Calculated properties

We ran PET-OMAD-S (machine-learned potential) on Ge2NbSi4V2 in Fmm2, orthorhombic and found that its lowest optical-branch frequency at the BZ center (negative for an imaginary mode) is 122.7 cm-1. When Br6PdSr in R-3m, rhombohedral is calculated with PET-MAD-S 1.6+D3(BJ) (machine-learned potential) (remark: doubtful: it relaxed to a cell whose proportions differ from the given one's by over 8%), the lowest optical-branch frequency at the BZ center (negative for an imaginary mode) is -32.32 cm-1. When Lu2S in P63mc, hexagonal is calculated with DFT (PBEsol), the lowest optical-branch frequency at the BZ center (negative for an imaginary mode) is 42.52 cm-1, the ρph(300 K) in the ab plane is 120.4 uOhm cm, the ρc (phonon-limited, 300 K) is 90.43 uOhm cm, the EPC constant λ is 0.533 and the electron MFP at 300 K is 3.332 nm. We ran DFT (r2SCAN) on CsH2I4K in I422, tetragonal and found that its lowest optical-branch frequency at the BZ center (negative for an imaginary mode) is 18.85 cm-1. We ran DFT (PBEsol) on MgCd3S2Se2 in R3m (at 1.5 GPa) and found that its lowest optical-branch frequency at the BZ center (negative for an imaginary mode) is 26.35 cm-1. We ran DFT (r2SCAN) on AsPbSbZn in Cc, monoclinic and found that its lowest optical-branch frequency at the BZ center (negative for an imaginary mode) is 42.67 cm-1. We ran hybrid DFT (HSE06) on BiRhSe in P213, cubic (under 10 GPa) and found that its lowest optical-branch frequency at the BZ center (negative for an imaginary mode) is 85.09 cm-1. When L12 NiPt3 in Pm-3m, cubic is calculated with SevenNet-0 (machine-learned potential), the lowest optical-branch frequency at the BZ center (negative for an imaginary mode) is 81.78 cm-1. We ran MACE-MPA-0 (machine-learned potential) on Cu2Fe4ScTi5 in I4/mmm, tetragonal and found that its lowest optical-branch frequency at the BZ center (negative for an imaginary mode) is 92.40 cm-1. When BeMg3Te4 in Cm, monoclinic (under uniaxial strain of -1.5% in the [010] direction) is calculated with DFT (PBEsol), the lowest optical-branch frequency at the BZ center (negative for an imaginary mode) is 35.64 cm-1, the mean electronic dielectric constant ε∞ is 6.175 and the static refractive index n(0) averaged over directions is 2.485. We ran PET-OMat-S (machine-learned potential) on PbSe2Sr in R-3m, rhombohedral and found that its lowest optical-branch frequency at the BZ center (negative for an imaginary mode) is 50.73 cm-1. When YZr3 in P4/mmm is calculated with PET-OMat-S (machine-learned potential), the lowest optical-branch frequency at the BZ center (negative for an imaginary mode) is 73.61 cm-1. When Cd2MgS4Zn in R3m, rhombohedral is calculated with hybrid DFT (HSE06), the lowest optical-branch frequency at the BZ center (negative for an imaginary mode) is 38.54 cm-1. We ran r2SCAN+D3(BJ) on ZrTaSeTe3 in P3m1 (+1% biaxial strain in the (0001) plane) and found that its lowest optical-branch frequency at the BZ center (negative for an imaginary mode) is 23.75 cm-1. We ran PET-OMat-S (machine-learned potential) on Al2AsIn2P3 in R3m, rhombohedral (in the In2Ga2P3As lattice) and found that its lowest optical-branch frequency at the BZ center (negative for an imaginary mode) is 40.46 cm-1. We ran rVV10 on BrIrTe in Pmmn, orthorhombic and found that its lowest optical-branch frequency at the BZ center (negative for an imaginary mode) is 52.68 cm-1. We ran DFT-LDA on Ba2CdO6Se in Fm-3m, cubic and found that its lowest optical-branch frequency at the BZ center (negative for an imaginary mode) is 66.33 cm-1. We ran DFT (r2SCAN) on Hf3Mo in Immm, orthorhombic and found that its lowest optical-branch frequency at the BZ center (negative for an imaginary mode) is 50.25 cm-1. We ran MACE-MPA-0 (machine-learned potential) on HfTi2MoN4 in P3m1 and found that its lowest optical-branch frequency at the BZ center (negative for an imaginary mode) is 95.15 cm-1. When Si7Sn in P-4m2, tetragonal is calculated with DFT (PBEsol), the lowest optical-branch frequency at the BZ center (negative for an imaginary mode) is 70.52 cm-1, the direction-averaged lattice contribution to the thermal conductivity at 300 K is 35.85 W/m-K, the κL perpendicular to c at 300 K is 42.67 W/m-K, the lattice contribution to the c-axis thermal conductivity at 300 K is 22.22 W/m-K and the isotopically pure lattice thermal conductivity κ_pure at 300 K, averaged over x, y and z is 38.53 W/m-K. We ran DFT (PBEsol) on LiCaCoH6 in F-43m (+2% biaxial strain in the (110) plane) and found that its lowest optical-branch frequency at the BZ center (negative for an imaginary mode) is 175.1 cm-1, its mean electronic dielectric constant ε∞ is 4.512 and its static refractive index n(0) averaged over directions is 2.124. When Ba2HfSe4 in I4/mmm, tetragonal (+1% equibiaxial strain in (001)) is calculated with hybrid DFT (HSE06), the lowest optical-branch frequency at the BZ center (negative for an imaginary mode) is 12.47 cm-1. We ran PET-MAD-S 1.6 (machine-learned potential) on AuSbSn in P3m1, trigonal (under 3 GPa) (remark: doubtful: it relaxed to a cell whose proportions differ from the given one's by over 8%) and found that its lowest optical-branch frequency at the BZ center (negative for an imaginary mode) is 83.34 cm-1. We ran DFT (PBEsol) on CoIrLaV2 in Cmcm, orthorhombic and found that its lowest optical-branch frequency at the BZ center (negative for an imaginary mode) is 101.8 cm-1.